Calculations on Zr2TeBr2 (space group P63/mmc) with r2SCAN+D4 yield a magnetic moment of 0.00 μB per formula unit.